First-principles data

Within r²SCAN+rVV10, CrMoSe4 [P-6m2] is found to have a total magnetic moment of 0.00 μB/formula unit.